At the hybrid DFT (HSE06) level, InZr3C in Pm-3m shows a Poisson's ratio ν_H in the Hill approximation of 0.253, a longitudinal acoustic velocity (polycrystalline average) of 6.049 km/s, an isotropic aggregate V_S of 3.479 km/s and a Debye temperature derived from elastic moduli of 432.3 K.
According to DFT (PBEsol), W3Ag in Immm has a Poisson's ratio ν_H in the Hill approximation of 0.346, a longitudinal acoustic velocity (polycrystalline average) of 4.726 km/s, an isotropic aggregate V_S of 2.295 km/s and a Debye temperature derived from elastic moduli of 305.1 K.